DFT results

Q: What does DFT (r2SCAN) give for CeCu6O8Br [Fm-3m, No. 225]?
A: The Fermi-level density of states is 0.091 per eV per atom.

Task: estimate the DFT (r2SCAN) result for LaRuRhB$_2$ [F222].
Answer: Fermi-level density of states 0.25 per eV per atom